Computed values

At the DFT-r2SCAN level, NiSn with 3/10 of the Ni sublattice occupied by Pt shows a volume change on forming from the elements of -8.74 %, a heat of formation of -0.3988 eV/atom and an energy above competing phases of -0.0070 eV/atom. According to PBEsol+DMFT, Fe7Ge [Fm-3m] has an electronic heat capacity coefficient γ of 181.44 mJ/(mol K²). According to DFT-r2SCAN, Gd2CuZnAs2O2 [P-4m2] has an energy above hull of 0.0 meV/atom, a cohesive energy of 5.04 eV/atom, a states at Fermi level of 0.17 per eV per atom, an unenhanced Sommerfeld coefficient of 3.28 mJ/(mol K²) and a density of 7.58 g/cm³. According to DFT-r2SCAN, hexagonal Fe6 Mg1 Sn6 [P6/mmm] has an energy above hull of 97 meV/atom, a cohesive energy of 3.72 eV/atom, a states at Fermi level of 0.22 per eV per atom, an unenhanced Sommerfeld coefficient of 6.6 mJ/(mol K²), a density of 7.97 g/cm³ and a formation energy with spin-orbit coupling of 0.068 eV/atom. At the r2SCAN+U level, tetragonal F6 Mg1 Mn2 [P4_2/mnm] shows an isochoric heat capacity (50 K) of 31.5 J/(mol K), an isochoric heat capacity (100 K) of 90.0 J/(mol K), an isochoric heat capacity (200 K) of 162.9 J/(mol K), an isochoric heat capacity (298 K) of 191.7 J/(mol K), an isochoric heat capacity (600 K) of 215.1 J/(mol K) and an isochoric heat capacity (1000 K) of 221.4 J/(mol K). At the PBEsol+DMFT level, rhombohedral Cu5 Ni1 Pt2 [R3m] shows an electronic heat capacity coefficient γ of 16.040 mJ/(mol K²). At the DFT-r2SCAN level, ScMn6GaGe5 [P-6m2] shows an energy above hull of 19 meV/atom, a cohesive energy of 3.79 eV/atom, a states at Fermi level of 0.38 per eV per atom, an unenhanced Sommerfeld coefficient of 11.6 mJ/(mol K²) and a density of 7.21 g/cm³. According to DFT-r2SCAN, rhombohedral Nd2 Zn17 [R-3m] has an energy above hull of 0.0 meV/atom, a states at Fermi level of 0.20 per eV per atom, an unenhanced Sommerfeld coefficient of 9.1 mJ/(mol K²) and a density of 7.71 g/cm³. According to DFT-r2SCAN, orthorhombic Ga8 Mg3 Zn3 [Immm] has an energy above hull of 50 meV/atom, a cohesive energy of 2.36 eV/atom, a states at Fermi level of 0.31 per eV per atom, an unenhanced Sommerfeld coefficient of 10.1 mJ/(mol K²) and a density of 5.61 g/cm³. At the r2SCAN+rVV10 level, Cs2AgAuCl6 [Fm-3m] shows an energy above hull of 32 meV/atom, a cohesive energy of 2.99 eV/atom, a states at Fermi level of 0.23 per eV per atom, an unenhanced Sommerfeld coefficient of 5.4 mJ/(mol K²), a density of 4.88 g/cm³ and a formation energy with spin-orbit coupling of -1.352 eV/atom. According to DFT-r2SCAN, trigonal Al2 Cu3 Pt4 [P-3m1] has an energy above hull of 54 meV/atom, a cohesive energy of 5.24 eV/atom, a states at Fermi level of 0.20 per eV per atom, an unenhanced Sommerfeld coefficient of 4.32 mJ/(mol K²), a density of 13.96 g/cm³ and a formation energy with spin-orbit coupling of -0.594 eV/atom. At the r2SCAN+rVV10 level, Ge0.6Ta0.4O2.2 glass (remark: a learned potential made the glass) shows a vibrational entropy at 300 K of 2.33 k_B per atom and a zero-point energy of 76.4 meV/atom. According to r2SCAN+rVV10, harmonic, at constant volume, θ-copper dialuminide (CuAl2) [I4/mcm] has a harmonic heat capacity at 298 K by r2SCAN of 68.1 J/(mol K). In the lab, it shows a heat capacity of 73.56 J/(mol K) (290 to 373 K, mean over 17-100 C). According to DFT-r2SCAN, orthorhombic Au2 Cu1 Sr6 [Pnnm] has an energy above hull of 45 meV/atom, a cohesive energy of 2.76 eV/atom, a states at Fermi level of 0.58 per eV per atom, an unenhanced Sommerfeld coefficient of 12.33 mJ/(mol K²), a density of 4.38 g/cm³ and a formation energy with spin-orbit coupling of -0.371 eV/atom. At the PBEsol+DMFT level, trigonal Al1 Ni4 Zn1 Zr2 [P-3m1] shows an electronic heat capacity coefficient γ of 14.248 mJ/(mol K²). According to DFT-r2SCAN, HfGa2Ge [I4/mmm] has an energy above hull of 98 meV/atom, a cohesive energy of 4.28 eV/atom, a states at Fermi level of 0.57 per eV per atom, an unenhanced Sommerfeld coefficient of 5.36 mJ/(mol K²), a density of 9.50 g/cm³ and a formation energy with spin-orbit coupling of -0.301 eV/atom. At the DFT-r2SCAN level, PbFCl-type strontium bromide fluoride (SrBrF) shows a vibrational entropy (50 K) of 13.2 J/(mol K), a vibrational entropy (100 K) of 39.6 J/(mol K), a vibrational entropy (200 K) of 80.4 J/(mol K), a vibrational entropy (298 K) of 107.7 J/(mol K), a vibrational entropy (600 K) of 158.4 J/(mol K) and a vibrational entropy (1000 K) of 196.2 J/(mol K). At the PET-OMAD-S (machine-learned potential) level, cubic Fe1 Mn3 [Pm-3m] shows a mean linear thermal expansion coefficient at 300 K of 10.01 10⁻⁶/K, a mean Grüneisen parameter at 300 K of 2.249, a heat capacity at constant pressure at 300 K of 93.84 J/(mol K) and an entropy at 298.15 K of 109.92 J/(mol K). At the PBEsol+DMFT level, trigonal C1 Cu1 Nb2 S2 [P3m1] ((11-20) biaxial strain, ε = -1%) shows an electronic heat capacity coefficient γ of 4.374 mJ/(mol K²). At the DFT-r2SCAN level, rhombohedral C3 Er2 Fe17 [R-3m] shows an energy above hull of 48 meV/atom, a states at Fermi level of 0.52 per eV per atom, an unenhanced Sommerfeld coefficient of 27.1 mJ/(mol K²), a density of 8.06 g/cm³ and a net moment without 4f moments of 41.82 μB per formula unit. According to DFT-r2SCAN, Y2NiRu [P4/mmm] has an energy above hull of 0.0 meV/atom, a cohesive energy of 5.15 eV/atom, a states at Fermi level of 0.37 per eV per atom, an unenhanced Sommerfeld coefficient of 3.52 mJ/(mol K²) and a density of 7.24 g/cm³. According to DFT-r2SCAN, tetragonal Rh1 Ru1 Si2 Sr1 [I-4m2] has an energy above hull of 0.0 meV/atom, a cohesive energy of 5.45 eV/atom, a states at Fermi level of 0.40 per eV per atom, an unenhanced Sommerfeld coefficient of 4.70 mJ/(mol K²) and a density of 6.37 g/cm³. At the DFT-r2SCAN level, monoclinic Ca3 Ge4 Zn2 [C2/m] shows an energy above hull of 47 meV/atom, a cohesive energy of 3.30 eV/atom, a states at Fermi level of 0.17 per eV per atom, an unenhanced Sommerfeld coefficient of 3.69 mJ/(mol K²) and a density of 4.72 g/cm³. According to PET-OMAD-S (machine-learned potential), cubic In1 N1 Y3 [Pm-3m] has a mean linear thermal expansion coefficient at 300 K of 9.760 10⁻⁶/K, a mean Grüneisen parameter at 300 K of 1.450, a heat capacity at constant pressure at 300 K of 116.10 J/(mol K) and an entropy at 298.15 K of 163.50 J/(mol K).